DFT results

Compound  Space group  Method  Remark  Result  measured
SrHfSb2O8  P-3m1  DFT (PBEsol)  -  crystallographic density D_x 5.270 g/cc; nearest-neighbor distance averaged over all atoms 1.957 angstrom; a 5.785 angstrom; unit-cell parameter c 6.932 angstrom; ⟨d_NN⟩ (Sb site, 4-fold coordination) 1.883 angstrom  -
barium trititanate  R-3m  r2SCAN+U  -  crystallographic density D_x 5.09 g/cc  BaTi3O7 (phase not stated): density 4.7 g/cm³ (pycnometric)
LaNiGe2  Cmcm  r2SCAN meta-GGA  -  crystallographic density D_x 7.36 g/cc; formation energy with respect to competing phases -47 meV/atom; cohesive energy of the solid 4.90 eV atom⁻¹; DOS(E_F) 0.45 per eV per atom  -
glassy Al0.45Si0.43P0.12O1.835  -  r2SCAN+rVV10  a learned potential made the glass  mass density ρ_m 2.54 g/cc  -
Mg2SnSe4  I-42m  r2SCAN meta-GGA  -  crystallographic density D_x 3.955 g/cc; nearest-neighbor distance averaged over all atoms 2.553 angstrom; a 6.061 angstrom; unit-cell parameter c 11.05 angstrom; ⟨d_NN⟩ (Sn site, 4-fold coordination) 2.541 angstrom  -
Ta3Nb2WC6  P3m1  r2SCAN meta-GGA  -  crystallographic density D_x 12.32 g/cc; nearest-neighbor distance averaged over all atoms 2.218 angstrom; a 3.151 angstrom; unit-cell parameter c 15.43 angstrom; ⟨d_NN⟩ (W site, 6-fold coordination) 2.202 angstrom  -
AgRu2V3O12  P-1  r2SCAN+U  -  crystallographic density D_x 4.55 g/cc; formation energy with respect to competing phases 83 meV/atom  -
Ru4ZnSi3  R-3m  r2SCAN meta-GGA  -  crystallographic density D_x 9.19 g/cc; formation energy with respect to competing phases -16 meV/atom; cohesive energy of the solid 5.65 eV atom⁻¹; DOS(E_F) 0.36 per eV per atom  -
manganese iodate  P2_1  r2SCAN+U  -  crystallographic density D_x 4.80 g/cc; formation energy with respect to competing phases -7 meV/atom  Mn(IO3)2 (hexagonal): density 4.934 g/cm³ (single crystal, from lattice constants, X-ray diffraction)
Cu2Au4O3  Pm  r2SCAN meta-GGA  -  crystallographic density D_x 13.25 g/cc; formation energy with respect to competing phases 88 meV/atom; cohesive energy of the solid 3.63 eV atom⁻¹; DOS(E_F) 0.20 per eV per atom  -
glassy Al0.42La0.4Si0.18O1.59  -  a learned potential  -  dens. 4.395 g/cc; number density (ρ_N) 70.402 atoms/nm³; mean coordination number (CN) of cations 5.331  -
ordered Cd0.75Hg0.25F2  Pm  r2SCAN meta-GGA  -  crystallographic density D_x 7.806 g/cc; nearest-neighbor distance averaged over all atoms 2.286 angstrom; a 5.870 angstrom; lattice parameter b 3.581 angstrom; unit-cell parameter c 6.981 angstrom; conventional-cell β 90.00 degrees  -
Ni8Cr2O11  P-1  r2SCAN+U  -  crystallographic density D_x 6.23 g/cc; formation energy with respect to competing phases 34 meV/atom  -
Cu2Sc3S3  I4/mmm  r2SCAN meta-GGA  -  crystallographic density D_x 4.38 g/cc; formation energy with respect to competing phases 243 meV/atom; cohesive energy of the solid 4.94 eV atom⁻¹; DOS(E_F) 0.45 per eV per atom  -
glassy Zr0.57Hf0.33Nb0.1O2.05  -  r2SCAN+rVV10  a learned potential made the glass  mass density ρ_m 6.56 g/cc  -
Heusler ScNi2In  -  r2SCAN meta-GGA  -  crystallographic density D_x 7.62 g/cc; formation energy with respect to competing phases 4 meV/atom; DOS(E_F) 0.58 per eV per atom  -